DFT results

formula  space group  case  method  remark  result
MgIn2Sn6  C2/m  -  r2SCAN  -  interband ε2 (3 eV) 28; interband ε2 (5 eV) 4.7
Al5O6(BO3)  Cmc21  at 300 K  r2SCAN  -  lattice thermal conductivity within one 100 nm grain (a) 7.5 W/(m K); lattice thermal conductivity within one 100 nm grain (b) 3.7 W/(m K); lattice thermal conductivity within one 100 nm grain (c) 5.5 W/(m K)
Sc2MgHf  R-3m  -  r2SCAN  -  absorption of a small sphere in water (400 to 700 nm) 19 μm²/μm³; absorption of a small sphere in water (700 to 1350 nm) 5.0 μm²/μm³
monoclinic Gd2O3  -  O 1s core electrons  HSE06  -  binding energy from the valence band top 526.03 eV
C10H12Br4O  P2_1  -  r²SCAN+rVV10  -  energy above hull 188 meV/atom; cohesive energy 4.31 eV/atom; density 2.47 g/cm³
Sb2GeS  I-42d  -  r2SCAN  -  lowest optical phonon at the zone centre (negative if imaginary) -158.3 cm⁻¹
Cu2AuVSe4  P-42m  temperature: 600, bands: hse06, carriers: holes, doping: 19  perturbation theory (r²SCAN)  -  electronic permittivity, as AMSET was given it 8.1
Nb2SeO6  Immm  -  r²SCAN+rVV10  -  density 3.97 g/cm³; energy above competing phases 313 meV/atom; cohesive energy 5.80 eV/atom
Sr2YSbO6  P21/c  (001) surface  r2SCAN  from the mean of two faces 1.2 eV apart; about 1.5 eV more on a face of like energy  surface semilocal electron affinity 0.36 eV; surface semilocal ionisation energy 5.23 eV
YTaO4  P2_1/c  holes  r²SCAN with spin–orbit coupling  -  Seebeck coefficient at 900 K (doping 1e+18 per cm³) 880 μV/K; Seebeck coefficient at 900 K (doping 1e+19 per cm³) 682 μV/K; Seebeck coefficient at 900 K (doping 1e+20 per cm³) 483 μV/K; Seebeck coefficient at 900 K (doping 1e+21 per cm³) 287 μV/K
CaBi(BF4)F6  P21/c  -  r2SCAN  -  elastic constant (C46) -0.8 GPa
LaRuRhGa2  I-4m2  -  r2SCAN  -  plasma frequency 2.50 eV; rms Fermi velocity 3.50 ×10⁵ m/s; resistivity times mean free path 30.9 ×10⁻¹⁶ Ω m²; lowest plasma frequency 2.36 eV; highest plasma frequency 2.75 eV; resistivity times mean free path along best axis 24.2 ×10⁻¹⁶ Ω m²